Computed values

With DFT (r2SCAN), we obtain for Zr4AuGa (P4/mcc) a mean Bader basin volume V_Bader of Zr of 19.4 Å3, a mean Bader basin volume V_Bader of Au of 24.9 Å3 and a mean Bader basin volume V_Bader of Ga of 22.4 Å3.